Calculated properties

At the r2SCAN+rVV10 level, Fdd2 PdF4(010) on Cmc21 Si2N2O(110) shows a shortest distance across of 1.64 Å.
According to r2SCAN+rVV10, Pm-3m HoTl(100) on P-3m1 Tm2O2S(01-11) has a shortest distance across of 2.17 Å and an interface dipole of 0.67 eV.